Cs₃Pb₂Cl₉ (P3̄m1) was studied in r2SCAN+rVV10, where its DOS at EF with SOC equals 0.04 per eV per atom.
BiCoFeO5 (Pbam) was studied in r2SCAN+U, where its DOS at EF with SOC equals 0.17 per eV per atom.
Within DFT-r2SCAN, VIr₂Al₈ (Immm) is found to have a DOS at EF with SOC of 0.14 per eV per atom and a cohesive energy per atom with spin-orbit coupling (SOC) of 4.82 eV atom⁻¹.
Li₂PtGa (F4̄3m) was studied in DFT-r2SCAN, where its DOS at EF with SOC equals 0.32 per eV per atom.
HfPdGe (P-62m) was studied in DFT-r2SCAN, where its DOS at EF with SOC equals 0.25 per eV per atom.
Within DFT-r2SCAN, Cs₅Cd₂Tl₁₁ (Amm2) is found to have a DOS at EF with SOC of 0.21 per eV per atom.
Pd2AuZn (I4/mmm) was studied in DFT-r2SCAN, where its DOS at EF with SOC equals 0.26 per eV per atom.
YMg₂Ir (Pnma) was studied in DFT-r2SCAN, where its DOS at EF with SOC equals 0.58 per eV per atom and its cohesive energy per atom with spin-orbit coupling (SOC) equals 3.98 eV atom⁻¹.
Within DFT-r2SCAN, LaY3Au2 (Pmc21) is found to have a DOS at EF with SOC of 0.87 per eV per atom.
Within r2SCAN+rVV10, MgSn₂As₂ (R3̄m) is found to have a DOS at EF with SOC of 0.22 per eV per atom.
Sc₄NiPt₅ (C2/m) was studied in DFT-r2SCAN, where its DOS at EF with SOC equals 0.60 per eV per atom and its cohesive energy per atom with spin-orbit coupling (SOC) equals 5.75 eV atom⁻¹.
Within DFT-r2SCAN, Yb₂Ni₂₁B₆ (Fm3̄m) is found to have a DOS at EF with SOC of 1.11 per eV per atom.
Sc4HfAs5 (Immm) was studied in DFT-r2SCAN, where its DOS at EF with SOC equals 0.20 per eV per atom.
Within DFT-r2SCAN, ScHfInAl (P4mm) is found to have a DOS at EF with SOC of 0.66 per eV per atom.
Within r2SCAN+rVV10, Sr₂PdSb₃ (Pmm2) is found to have a DOS at EF with SOC of 0.32 per eV per atom.
Within DFT-r2SCAN, Sr₃PtAl₃Ge₂ (P6̄2m) is found to have a DOS at EF with SOC of 0.39 per eV per atom.